Q: What does DFT-r2SCAN give for an In-for-Ge substitution in Li2BaCd2Ge2 [R-3m] (substituted fraction x = 1/8)?
A: The DOS near E_F (about ±0.4 eV) is 0.268 states/eV per atom.

Q: What does r²SCAN+SOC give for Hf4Bi3Sb5 [Fmm2] (remark: doubtful)?
A: The DOS near E_F (about ±0.4 eV) is 0.327 states/eV per atom.

Q: What does DFT-HSE06 give for a neutral Pt-on-Rh antisite defect in V2RhPt [Cmmm] (32-site supercell)?
A: The DOS near E_F (about ±0.4 eV) is 0.626 states/eV per atom.

Q: What does DFT-PBEsol give for a neutral Ni vacancy (site 2 of 5) in VNi14Ge [P4/mmm] (32-atom cell)?
A: The DOS near E_F (about ±0.4 eV) is 1.326 states/eV per atom, the spin polarization around the Fermi energy is -32.87 %, the net μ_spin per cell is 8.495 μ_B and the highest spin moment of any atom is 0.567 μ_B.